First-principles data

crystal & space group & functional & remark & highest zone-center phonon [cm-1] \\
\hline
NbZr3O8 & Pmmm & MACE-MPA-0 (machine-learned potential) & without LO-TO splitting & 637 \\
Ba3InSe4Cl & I4/mcm & r2SCAN+rVV10 & without LO-TO splitting & 243 \\
B32 NaIn & - & GGA-PBEsol & without LO-TO splitting & 174 \\
SrSiTeO6 & P312 & r²SCAN & without LO-TO splitting & 754 \\